With DFT (r2SCAN), we obtain for BaPtSnSi2 (I4mm) a plasma frequency ω_p of 4.76 eV, a Fermi velocity v_F (rms) of 7.49 ×10⁵ m/s, a product of resistivity and mean free path of 17.0 ×10⁻¹⁶ Ω m², a minimum plasma frequency of 3.70 eV, a maximum plasma frequency of 5.21 eV and a product of resistivity and electron mean free path along the most favourable axis of 14.5 ×10⁻¹⁶ Ω m².
With PET-MAD-S 1.6+D3(BJ) (machine-learned potential), we obtain for Ba2SrCaO4 (No. 10) a lowest zone-centre optic mode frequency (negative when imaginary) of 68.01 cm-1.
Calculations on GaIrO4 (No. 109) with DFT (r2SCAN) yield an elastic stiffness C11 of 458 GPa, an elastic stiffness C12 of 58.1 GPa, an elastic stiffness C13 of 171 GPa, an elastic stiffness C33 of 479 GPa, an elastic stiffness C44 of 117 GPa and an elastic stiffness C66 of 39.6 GPa.
Calculations on PbWF5 (No. 15) with r2SCAN+U yield a density of states effective mass for electrons of 1.1 m0, an effective density of states at the conduction band edge at 300 K of 2.9e+19 cm⁻³, an energy difference from the first conduction band to the next with the same spin of 0.28 eV, a m_h* of 28 m0, a hole DOS mass m_dh of 16 m0 and a N_v at 300 K of 1.7e+21 cm⁻³.
With hybrid DFT (HSE06), we obtain for C3H8CoN2O6 (No. 19) a calculated band gap of 4.8 eV.
With DFT (r2SCAN), we obtain for Cu12Sb4S13 (I-43m) a first-neighbor distance r(Cu–S) of 2.24 Å and a first-neighbor distance r(Sb–S) of 2.46 Å.
Calculations on TbMoFe11 (No. 44) with DFT (r2SCAN) yield a formation energy from the elements of 0.0 eV/atom.
With DFT (r2SCAN), we obtain for ScB4 (No. 127) a (1/ρ)(dρ/dT) at 300 K of 0.42 % per K, a ρ(77 K) of 4.0 uOhm cm, an electrical resistivity ρ at 300 K of a 8 nm wire oriented along the most favourable of the three axes of 43 uOhm cm, an electronic mean free path λ at T = 300 K weighted by contribution to the current of 8.8 nm, a Drude scattering time τ at 300 K of 13 fs and an electronic thermal conductivity LσT at 300 K (Wiedemann–Franz) of 21 W m⁻¹ K⁻¹.
Calculations on LaAgTiO4 (No. 129) with DD-RSH-CAM with spin-orbit coupling yield a calculated DD-RSH-CAM E_g(min. direct) − E_g(fundamental) of 0.13 eV.
Calculations on Sc2Ti4Sn3N3 (No. 15) with DFT (r2SCAN) yield an electric field gradient V_zz at Sc of 1.14 ×10²¹ V/m², a η of the EFG at Sc of 0.24, a magnitude of C_Q(Sc) of 6.05 MHz and a frequency of the uppermost Sc NQR line of 1.29 MHz.
With DFT (PBEsol), we obtain for BaSr2Cu6Ga3 (No. 12) a formation energy from the elements of -0.2 eV/atom.
With DFT (r2SCAN), we obtain for a H interstitial in Y3Zr2Pt3 (No. 193) a binding energy of an extra hydrogen atom to the host lattice of 1.18 eV, a ΔV on adding one H atom of -6.1 Å3 and a change in total magnetization of the cell upon insertion of one H atom of -2.93 μ_B.
Calculations on ErIrGe2 (Immm) with DFT (r2SCAN) yield an elastic stiffness C11 of 214 GPa, an elastic stiffness C12 of 64.0 GPa, an elastic stiffness C13 of 115 GPa, an elastic stiffness C22 of 285 GPa, an elastic stiffness C23 of 92.8 GPa and an elastic stiffness C33 of 205 GPa.
Calculations on Na4TeO5 (No. 2) with DD-r2SCANH with spin-orbit coupling yield a calculated band gap of 6.1 eV.
Calculations on BiScO3 (R-3) (at 300 K) with DFT (r2SCAN) yield an a-axis lattice thermal conductivity of a single 100 nm grain of 2.2 W m⁻¹ K⁻¹, a lattice thermal conductivity κ_L of an individual 100 nm crystallite along the b axis of 2.2 W m⁻¹ K⁻¹ and a lattice thermal conductivity along the c axis within a single 100 nm grain of 1.9 W m⁻¹ K⁻¹.
Calculations on a BaTiO3(11-20) (R3m)/Na2Se(110) (Fm-3m) stack with r2SCAN+rVV10 yield an interface separation energy of 1.02 J/m2, a shortest interatomic distance across the interface of 2.21 Å and an interface dipole (ID) of 0.74 eV.